## ZnY4Se7 (space group Cm)
DFT (PBEsol) results
E_f: -1.64 eV atom⁻¹

## SrCaFeNbO6 (space group F-43m)
r²SCAN+U results
max. NQR freq. (Nb): 0.147 MHz
Vzz at the O nucleus: 1.20 ×10²¹ V/m²
ηQ(O): 0.98
modulus of the oxygen nuclear quadrupole coupling e²Qq/h: 0.743 MHz
max. NQR freq. (O): 0.197 MHz